[r2SCAN meta-GGA] Ba2Nb2TeO10 in Pbca: shear modulus μ = 45.3 GPa, Young's modulus of elasticity = 115 GPa, Poisson's ratio ν = 0.27, ρ = 5.49 g/cm³, inverse volume compressibility = 80.7 GPa, elastic anisotropy index Aᵁ = 0.38
[r2SCAN meta-GGA] CuMgSr in P6̄2m, hexagonal: shear modulus μ = 13.3 GPa, Young's modulus of elasticity = 35.5 GPa, Poisson's ratio ν = 0.33, ρ = 3.77 g/cm³, inverse volume compressibility = 34.6 GPa, elastic anisotropy index Aᵁ = 0.55